First-principles data

r2SCAN gives C substituting for N in SrNiSiN in P4/nmm (1 in 8) an energy of substitution of 3.08 eV.